Computed values

r2SCAN+rVV10 gives In3SbS2 (space group Pmn2_1, orthorhombic) a mean interband ε2 from 800 to 2500 nm of 15. r2SCAN shifted to the HSE06 gap gives AlY2Li3S6 (space group C2/m, monoclinic) a refractive index at long wavelengths of 2.33, an electronic permittivity of 5.43, a refractive index at 589 nm of 2.45, a birefringence at long wavelengths of 0.112, a birefringence at 589 nm of 0.145 and a Abbe number of 15. r2SCAN with HSE06 band edges predicts that Al vacancy in ZnAl10O16 (space group R3m) (site 3a at 0 0 0.62, in the growth that favours it most) has a formation energy with Fermi level in mid gap of 1.18 eV. HSE06 predicts that Cu2GeTe3 (space group Cm) (Cm order) (remark: doubtful: it includes the strain energy of another functional's geometry) has an energy relative to the Imm2 order of 70.10 meV/atom. r2SCAN+rVV10 with HSE06 band edges gives H in an interstitial position in VNbCu6Te8 (space group P-42m, tetragonal) a zero phonon line (hole capture at charge -1) of 0.78 eV, a relaxation energy (hole capture at charge -1) of 0.16 eV, a mean phonon energy (hole capture at charge -1) of 18 meV, a lower bound on the Huang Rhys factor (hole capture at charge -1) of 8.7, a classical barrier to nonradiative capture (hole capture at charge -1) of 0.62 eV and an emission peak if radiative (hole capture at charge -1) of 0.62 eV. r2SCAN+rVV10 shifted to the HSE06 gap gives CaSrAsBr (space group R3m, rhombohedral) a refractive index at long wavelengths of 2.35, an electronic permittivity of 5.54, a refractive index at 589 nm of 2.72, a birefringence at long wavelengths of 0.035, a birefringence at 589 nm of 0.193 and an onset of direct absorption at 1 per μm of 2.21 eV. BEEF-vdW gives In3Te (space group Pnma, orthorhombic) (remark: doubtful: it includes the strain energy of another functional's geometry) a formation energy of -0.07 eV per atom. r2SCAN gives Ir5NpP2 (space group Immm, orthorhombic) a field gradient Vzz (P) of 6.36 ×10²¹ V/m² and a field gradient's asymmetry (P) of 0.19. r2SCAN+rVV10 gives Ti(0001) on Ti-ended Ti2AlN(0001) (211 MAX structure) (remark: this method failed its lab check) a work of separation of 4.61 J/m², a work of adhesion (at most twice the metal's surface energy) of 4.61 J/m² and a contact angle of 24 degrees. r2SCAN+rVV10 predicts that Ag3LaCl6 (space group R-3, rhombohedral) has an electron effective mass of 0.53 electron masses. r2SCAN gives Cs3SbF8 (space group P6_3mc, hexagonal) an electrons per atom (filled shells, F 2p) of 5.7 and a band centre from the valence band top (filled shells, F 2p) of -2.97 eV. AM05 gives Pd4NiAgIn6 (space group I4/mmm) (remark: doubtful: it includes the strain energy of another functional's geometry) a formation energy of -0.36 eV per atom. r2SCAN predicts that AuCo2Y5 (space group I4/mcm, tetragonal) has a volume of 23.9 Å³ per atom. r2SCAN+rVV10 gives the cubic VH2 (111)/hexagonal Ba4Ta2O9 (0001) interface a shortest distance across of 2.97 Å and an interface dipole of 1.02 eV. r2SCAN+rVV10 gives RhAc2Br (space group R-3m, rhombohedral) a colour CIELAB (L*) of 63, a colour CIELAB (a*) of 5, a colour CIELAB (b*) of -4 and a colour CIELAB (C*) of 6. r2SCAN with HSE06 band edges gives the Cl self-interstitial in PbFCl-type SrClF (remark: further charges may be stable) a zero phonon line (electron capture at charge 0) of 4.90 eV, a relaxation energy (electron capture at charge 0) of 2.58 eV, a mean phonon energy (electron capture at charge 0) of 26 meV, a lower bound on the Huang Rhys factor (electron capture at charge 0) of 99.4, a classical barrier to nonradiative capture (electron capture at charge 0) of 0.52 eV and an emission peak if radiative (electron capture at charge 0) of 2.31 eV. PBEsol gives Sc4As2SbSe (space group P2/m, monoclinic) a density of states within about 0.2 eV of the Fermi level of 0.292 states/eV per atom. PBEsol + SOC gives Hf2ZrN (space group Cmmm) an electron phonon coupling lambda of 0.25, a three lowest branches share of lambda of 33 %, a superconducting temperature of 0.00 K, a superconducting temperature anisotropic of 0.00 K, a Sommerfeld coefficient with phonon enhancement of 4.5 mJ/(K² mol of formula units) and a states of both spins at Fermi level of 0.38 per eV per atom. r2SCAN gives Ga2PtSc3 (space group P4/mmm, tetragonal) a width of hyperbolic range of 0.00 eV and a mean interband ε2 from 800 to 2500 nm of 38. r2SCAN gives Bi2SiO5 (space group Cmc2_1, orthorhombic) an energy above hull of 11 meV/atom, a cohesive energy of 4.91 eV/atom, a density of 7.82 g/cm³ and a formation energy with spin-orbit coupling of -1.865 eV/atom. r2SCAN + SOC gives mobile holes (h⁺) in beta-WLa2O6 (space group P2_12_12_1, orthorhombic) (remark: The holes are so heavy that they may hop rather than move in bands, which the calculation assumes) a highest power factor over relaxation time (300 K) of 4.5 ×10¹⁰ W/(m K² s), a highest power factor over relaxation time (600 K) of 4.5 ×10¹⁰ W/(m K² s) and a highest power factor over relaxation time (900 K) of 4.8 ×10¹⁰ W/(m K² s). r2SCAN predicts that Fe4Ti5Hf (space group P4/mmm, tetragonal) has a reflectance (450 nm) of 57 %, a reflectance (550 nm) of 57 %, a reflectance (633 nm) of 58 % and a reflectance (650 nm) of 57 %. PBEsol gives Ga2BP3 (space group P3m1, trigonal) (remark: doubtful) a static dielectric constant of 12.0. r2SCAN+rVV10 gives InMgYTe3 (space group Cmcm, orthorhombic) an electron effective mass of 0.61 electron masses.